First-principles data

Task: estimate the PET-MAD-S 1.6 (machine-learned potential) result for TiRu2Al [P4/mmm].
Answer: unit-cell volume 55.75 Å³, number of formula units Z 1 and volume per atom 13.94 Å³

Task: estimate the r²SCAN result for the cadmium gallium oxide Cd<sub>2</sub>Ga<sub>2</sub>O<sub>5</sub> [Pbca, no. 61].
Answer: unit cell volume 874.1 Å³ and number of formula units Z 8

Q: What does r2SCAN+rVV10 give for pyrite-type nickel disulfide [Pa-3, no. 205]?
A: The unit cell volume is 182.2 Å³, the number of atoms in the cell is 12 and the volume per atom is 15.18 Å³.

Task: estimate the r²SCAN result for Cs2AgPu3O12 [R-3m].
Answer: conventional cell volume (hexagonal axes, 54 atoms) 977.9 Å³ and volume per atom 18.11 Å³

Task: estimate the GGA-PBEsol result for BaCuO<sub>5</sub>RuY [P4mm, no. 99].
Answer: cell volume 113.4 Å³, number of atoms in the cell 9 and volume per atom 12.60 Å³

Q: What does r²SCAN give for the Pt-Au compound Pt<sub>3</sub>Au [R3m, no. 160]?
A: The unit cell volume (hexagonal axes, Z = 21) is 1329 Å³ and the volume per atom is 15.82 Å³.

Q: What does r2SCAN+rVV10 give for the cesium potassium gold oxide Cs<sub>2</sub>KAuO [Cmcm, no. 63]?
A: The volume of the conventional unit cell (Z = 4) is 665.2 Å³ and the volume per atom is 33.26 Å³.

Task: estimate the GGA-PBEsol result for rock-salt zirconium nitride.
Answer: unit-cell volume (8 atoms) 94.28 Å³

Q: What does r²SCAN give for Zn3Sc2N4 [P-3m1]?
A: The cell volume V (Z = 2) is 205.2 Å³ and the volume per atom is 11.40 Å³.

Task: estimate the BEEF-vdW result for the Ir-Al compound Ir<sub>2</sub>Al<sub>3</sub> [I4/mmm, no. 139].
Answer: unit cell volume (Z = 2) 142.5 Å³

Task: estimate the r2SCAN+rVV10 result for germanium telluride [P2<sub>1</sub>3, no. 198].
Answer: unit cell volume 218.4 Å³ and number of formula units Z 4

Task: estimate the GGA-PBE result for the cesium gold chloride Cs<sub>4</sub>Au<sub>3</sub>Cl [Im-3m, no. 229].
Answer: unit cell volume (16 atoms) 652.5 Å³

Q: What does r²SCAN give for the manganese lead oxide MnPb<sub>8</sub>O [Pmmn, no. 59]?
A: The unit-cell volume (20 atoms) is 556.6 Å³.

Task: estimate the GGA-PBEsol result for HfO<sub>6</sub>Se<sub>2</sub>SnZr<sub>2</sub> [Fmm2, no. 42].
Answer: volume of the unit cell (Z = 4) 736.2 Å³ and volume per atom 15.34 Å³

Task: estimate the optB86b-vdW result for the Hf-Au compound HfAu [P4/nmm, no. 129].
Answer: unit cell volume (4 atoms) 76.48 Å³ and volume per atom 19.12 Å³

Task: estimate the r²SCAN result for CsCu<sub>2</sub>Se<sub>6</sub>Ti<sub>2</sub>Tl [Pm, no. 6].
Answer: volume of the conventional unit cell (Z = 1) 297.4 Å³

Task: estimate the r2SCAN+rVV10 result for the niobium aluminum carbide Nb<sub>4</sub>AlC<sub>2</sub> [Cmcm, no. 63].
Answer: cell volume V 390.9 Å³, number of atoms in the cell 28 and volume per atom 13.96 Å³

Q: What does SG4 give for BaH4O2Br2 [C2/m]?
A: The unit-cell volume (18 atoms) is 429.6 Å³.

Task: estimate the SevenNet-0 (machine-learned potential) result for Cl<sub>2</sub>HNaZn [Pmmm, no. 47].
Answer: unit cell volume 88.76 Å³ and number of formula units Z 1

Q: What does GGA-PBE give for the silver fluoride AgF<sub>4</sub> [I4/mmm, no. 139]?
A: The volume of the conventional unit cell (10 atoms) is 156.7 Å³.

Task: estimate the GGA-PBE result for WMo3N2 [Cm].
Answer: unit cell volume 292.6 Å³ and number of formula units Z 4

Q: What does r²SCAN give for Cu3Sc2AlSiSe8 [P-4]?
A: The volume of the unit cell (15 atoms) is 359.2 Å³.

Task: estimate the r²SCAN result for the zirconium ruthenium sulfide Zr<sub>3</sub>RuS<sub>6</sub> [R-3, no. 148].
Answer: cell volume V (hexagonal axes, 30 atoms) 584.1 Å³

Q: What does DFT-LDA give for the calcium ruthenium phosphide CaRu<sub>2</sub>P<sub>2</sub> [I4/mmm, no. 139]?
A: The unit-cell volume is 153.5 Å³, the number of formula units Z is 2 and the volume per atom is 15.35 Å³.

Task: estimate the GGA-PBEsol result for Al<sub>2</sub>Ga<sub>3</sub>N<sub>4</sub>Sb [R3m, no. 160].
Answer: cell volume V (hexagonal axes, Z = 3) 412.8 Å³

Q: What does PET-OMAD-S (machine-learned potential) give for In<sub>4</sub>NP<sub>3</sub> [P-43m, no. 215]?
A: The unit cell volume (Z = 1) is 180.8 Å³.

Task: estimate the HSE result for the lead hafnium oxide PbHf<sub>3</sub>O<sub>8</sub> [P2, no. 3].
Answer: cell volume V (Z = 1) 150.8 Å³

Q: What does r²SCAN give for the strontium zinc phosphide SrZnP<sub>14</sub> [Pnma, no. 62]?
A: The volume of the unit cell is 1336 Å³ and the number of formula units Z is 4.

Task: estimate the optPBE-vdW result for Hg<sub>3</sub>SSe<sub>2</sub> [Cmc2<sub>1</sub>, no. 36].
Answer: unit cell volume 720.1 Å³, number of formula units Z 4 and volume per atom 30.00 Å³

Q: What does r²SCAN give for InMg<sub>2</sub>O<sub>6</sub>Sb [R3, no. 146]?
A: The unit-cell volume (hexagonal axes) is 336.3 Å³, the number of atoms in the cell is 30 and the volume per atom is 11.21 Å³.

Q: What does r2SCAN+rVV10+SOC give for GeSiSn<sub>2</sub> [I-42d, no. 122]?
A: The cell volume V is 442.0 Å³ and the number of formula units Z is 4.

Task: estimate the GGA-PBEsol result for the palladium nickel germanide PdNi<sub>2</sub>Ge<sub>4</sub> [R-3m, no. 166].
Answer: volume of the conventional unit cell (hexagonal axes) 316.0 Å³, number of formula units Z 3 and volume per atom 15.05 Å³